Computed values

Calculations on HfNbSn (I4/mmm) with rev-vdW-DF2 yield a cell volume (12 atoms) of 255.0 Å³ and a volume per atom of 21.25 Å³.